DFT results

At the DFT (r2SCAN) level, AlMoSi (P3_212) shows a unit cell volume (Z = 3) of 127.5 Å³ and a volume per atom of 14.16 Å³. According to MACE-MPA-0 (machine-learned potential), Ni7Pd5 (Cmmm) has a unit-cell volume (24 atoms) of 311.1 Å³. At the OFR2 level, GaCu2Zr (Fm-3m) shows a unit cell volume (Z = 4) of 232.4 Å³ and a volume per atom of 14.52 Å³. At the DFT (r2SCAN) level, wurtzite BeTe shows a unit cell volume of 90.81 Å³, a number of formula units Z of 2 and a volume per atom of 22.70 Å³. At the DFT (r2SCAN) level, LaAg3In2 (Cmmm) shows a unit cell volume of 271.9 Å³, a number of formula units Z of 2 and a volume per atom of 22.66 Å³. At the DFT (r2SCAN) level, TiSc2O2S2 (P6_3/mmc) shows a unit cell volume (Z = 2) of 197.4 Å³. At the hybrid DFT (HSE06) level, GaBa3O5 (I4/mcm) shows a cell volume (Z = 4) of 617.0 Å³ and a volume per atom of 17.14 Å³. At the DFT-PBEsol level, hcp Y shows a unit cell volume (2 atoms) of 62.42 Å³. At the DFT (r2SCAN) level, GdSF (P4/nmm) shows a unit cell volume (6 atoms) of 100.9 Å³. At the DFT (r2SCAN) level, Ca2In7Sn2 (C2/m) shows a unit cell volume of 603.2 Å³ and a number of atoms in the cell of 22. At the DFT (r2SCAN) level, Au5IrCr2 (I4/mmm) shows a conventional cell volume (Z = 2) of 261.1 Å³. According to PET-OMat-S (machine-learned potential), GeSi3C (Cm) has a volume of the unit cell (20 atoms) of 330.1 Å³ and a volume per atom of 16.51 Å³.